First-principles data

1. ZrTi₃N₄O₂ (Amm2, orthorhombic): DFT (PBEsol) (remark: doubtful: it relaxed to a cell whose proportions differ from the given one's by over 8%) volume of the unit cell (20 atoms) 296.1 Å³, volume per atom 14.81 Å³
2. MgInSc₂Ni (Cmcm, orthorhombic): TM conventional cell volume 387.9 Å³, number of formula units Z 4
3. NaAu2 (Fd-3m): r2SCAN meta-GGA unit-cell volume 492.4 Å³, number of atoms in the cell 24, volume per atom 20.51 Å³
4. Co₈P (I4/mmm, tetragonal): r2SCAN meta-GGA volume of the unit cell 192.8 Å³, number of formula units Z 2